DFT results

- La2FeRu2Ni (space group C2/m, No. 12): GGA-PBEsol conventional cell volume (Z = 2) 206.5 Å³
- YIn3Cl6 (space group P2_1/c, No. 14): r2SCAN+rVV10 conventional cell volume (20 atoms) 595.6 Å³